Computed values

r2SCAN+rVV10 predicts that monoclinic mercury(II) sulfide [C2/c] (temperature: 300) has a lattice thermal conductivity in its best direction at 300 K by the Boltzmann equation in r2SCAN of 1.50 W/(m K), a mean lattice thermal conductivity with one isotope of each element at 300 K by the Boltzmann equation in r2SCAN of 1.12 W/(m K), a share of the heat-carrying phonons' scattering that is by four-phonon collisions at 300 K by the Boltzmann equation in r2SCAN of 20.6 %, a free path beyond which half of the heat is carried at 300 K by the Boltzmann equation in r2SCAN of 10.2 nm, a lattice thermal conductivity along a at 300 K by the Boltzmann equation in r2SCAN of 1.09 W/(m K) and a lattice thermal conductivity along b at 300 K by the Boltzmann equation in r2SCAN of 0.85 W/(m K).